DFT results

Task: estimate the DFT (r2SCAN) result for Pb3GeS4 (space group Amm2, No. 38).
Answer: lowest ω_opt(Γ) (< 0 if imaginary) -122.7 1/cm, relative permittivity εr (electronic contribution, averaged over directions) 12.67 and n∞ (orientational average) 3.559

Task: estimate the rev-vdW-DF2 result for r-boron nitride ([11-20] axis strained uniaxially by +1.5%).
Answer: lowest ω_opt(Γ) (< 0 if imaginary) 743.4 1/cm

Task: estimate the DFT (r2SCAN) result for LuRhAu2 (space group P4/mmm, No. 123) (in the ScRhAu2 lattice).
Answer: lowest ω_opt(Γ) (< 0 if imaginary) 108.5 1/cm

Task: estimate the MACE-MPA-0 (machine-learned potential) result for LaYPt2 (space group Amm2, No. 38) (biaxial ε∥ = +1.6%, (001) plane).
Answer: lowest ω_opt(Γ) (< 0 if imaginary) 60.60 1/cm

Task: estimate the DFT-PBEsol result for Al7PSb6 (space group I-4m2, No. 119).
Answer: lowest ω_opt(Γ) (< 0 if imaginary) 41.58 1/cm

Task: estimate the GAM result for InGa3AsBi3 (space group Amm2) (+1% biaxial strain in the (001) plane).
Answer: lowest ω_opt(Γ) (< 0 if imaginary) 28.73 1/cm

Q: What does MACE-MPA-0 (machine-learned potential) give for Ru3Ga (space group I4/mmm, No. 139)?
A: The lowest ω_opt(Γ) (< 0 if imaginary) is 44.24 1/cm.

Task: estimate the DFT-PBEsol result for NbVO5 (space group P4/nmm, No. 129) (under an applied pressure of 6 GPa).
Answer: lowest ω_opt(Γ) (< 0 if imaginary) -96.57 1/cm

Task: estimate the hybrid DFT (HSE06) result for Ba2CrSbO6 (space group Fm-3m, No. 225) (biaxial ε∥ = -0.75%, (111) plane).
Answer: lowest ω_opt(Γ) (< 0 if imaginary) 130.8 1/cm

Q: What does DFT-PBEsol give for CdSnSe2 (space group P4/mmm, No. 123)?
A: The lowest ω_opt(Γ) (< 0 if imaginary) is 40.06 1/cm.

Task: estimate the HSE06+D3 result for Ca2Al2Se5 (space group P-3m1, No. 164) (biaxial ε∥ = +1.5%, (0001) plane).
Answer: lowest ω_opt(Γ) (< 0 if imaginary) 36.64 1/cm

Q: What does DFT-PBEsol give for lanthanum yttrium oxide (space group P-6m2, No. 187)?
A: The lowest ω_opt(Γ) (< 0 if imaginary) is 97.96 1/cm, the average lattice thermal conductivity at 300 K is 11.42 W/mK, the κL perpendicular to c at 300 K is 9.500 W/mK, the c-axis κ_lat at 300 K is 15.27 W/mK and the lattice thermal conductivity (κxx + κyy + κzz)/3 at 300 K with one isotope per element is 11.43 W/mK.

Task: estimate the hybrid DFT (HSE06) result for TaRh2In (space group Fm-3m, No. 225).
Answer: lowest ω_opt(Γ) (< 0 if imaginary) 42.41 1/cm

Task: estimate the DFT-PBEsol result for CeFe2Si2 (space group I4/mmm, No. 139).
Answer: lowest ω_opt(Γ) (< 0 if imaginary) 130.0 1/cm

Task: estimate the DFT (r2SCAN) result for Co3Ag2Ru3 (space group P3m1, No. 156) (remark: not the ground state).
Answer: lowest ω_opt(Γ) (< 0 if imaginary) 37.24 1/cm

Q: What does DFT (r2SCAN) give for TaPSe (space group Immm)?
A: The lowest ω_opt(Γ) (< 0 if imaginary) is 108.6 1/cm.

Q: What does DFT (r2SCAN) give for BGa2As2Sb (space group P3m1)?
A: The lowest ω_opt(Γ) (< 0 if imaginary) is 59.17 1/cm, the average lattice thermal conductivity at 300 K is 40.87 W/mK, the κL perpendicular to c at 300 K is 45.24 W/mK, the c-axis κ_lat at 300 K is 32.14 W/mK and the lattice thermal conductivity (κxx + κyy + κzz)/3 at 300 K with one isotope per element is 42.30 W/mK.

Q: What does PET-OMAD-S (machine-learned potential) give for In2GaBi3 (space group Cm, No. 8)?
A: The lowest ω_opt(Γ) (< 0 if imaginary) is 13.57 1/cm.

Task: estimate the DFT-PBEsol result for V4Ta (space group R-3m).
Answer: lowest ω_opt(Γ) (< 0 if imaginary) 152.0 1/cm, phonon resistivity ρph perpendicular to c at T = 300 K 38.09 μΩ cm, ρph(300 K) along c 36.51 μΩ cm, total EPC strength λ 1.281 and electronic mean free path ℓ at 300 K 1.563 nm

Task: estimate the PET-MAD-S 1.6 (machine-learned potential) result for Sr4SnSe5 (space group R-3m, No. 166).
Answer: lowest ω_opt(Γ) (< 0 if imaginary) 27.99 1/cm

Task: estimate the SevenNet-l3i5 (machine-learned potential) result for Er2AsO2 (space group I4/mmm, No. 139).
Answer: lowest ω_opt(Γ) (< 0 if imaginary) 56.50 1/cm

Q: What does DFT-PBEsol give for CuZnAs (space group P63mc) (+1.6% biaxial strain in the (11-20) plane)?
A: The lowest ω_opt(Γ) (< 0 if imaginary) is 30.86 1/cm.

Task: estimate the SG4 result for SrLaZn2Si2 (space group P-3m1, No. 164).
Answer: lowest ω_opt(Γ) (< 0 if imaginary) 96.57 1/cm

Q: What does DFT-PBEsol give for ordered Cd0.6Hg0.4S (space group R3m, No. 160) (-3% [0001] uniaxial strain, lateral dimensions fixed)?
A: The lowest ω_opt(Γ) (< 0 if imaginary) is 18.79 1/cm.

Q: What does hybrid DFT (HSE06) give for Ca2Ti2SnSiO10 (space group C2) (+2.25% biaxial strain in the (010) plane, other dimensions held)?
A: The lowest ω_opt(Γ) (< 0 if imaginary) is -256.8 1/cm.

Task: estimate the DFT (r2SCAN) result for LiSc2TaO6 (space group P21/c, No. 14).
Answer: lowest ω_opt(Γ) (< 0 if imaginary) 45.81 1/cm, relative permittivity εr (electronic contribution, averaged over directions) 4.412 and n∞ (orientational average) 2.100

Q: What does DFT-PBEsol give for L12 TiCo3 (biaxial ε∥ = +1.5%, (001) plane)?
A: The lowest ω_opt(Γ) (< 0 if imaginary) is 182.2 1/cm.

Q: What does r²SCAN+D3(BJ) give for laitakarite (Bi4Se3) (space group R-3m) (+3% biaxial strain in the (0001) plane, other dimensions held)?
A: The lowest ω_opt(Γ) (< 0 if imaginary) is 17.44 1/cm.

Task: estimate the DFT-PBEsol result for Zn2Sb2O7 (space group C2/m).
Answer: lowest ω_opt(Γ) (< 0 if imaginary) 57.73 1/cm, relative permittivity εr (electronic contribution, averaged over directions) 4.045 and n∞ (orientational average) 2.011

Task: estimate the PET-OMAD-S+D3(BJ) (machine-learned potential) result for chlorine azide (space group Cmc21, No. 36) (remark: doubtful: it relaxed to a cell whose proportions differ from the given one's by over 8%).
Answer: lowest ω_opt(Γ) (< 0 if imaginary) 64.19 1/cm

Q: What does DFT (r2SCAN) give for ZnLa2VO6 (space group R-3, No. 148)?
A: The lowest ω_opt(Γ) (< 0 if imaginary) is 35.50 1/cm.

Q: What does MACE-MPA-0 (machine-learned potential) give for Co5As (space group Cmmm, No. 65)?
A: The lowest ω_opt(Γ) (< 0 if imaginary) is 109.2 1/cm.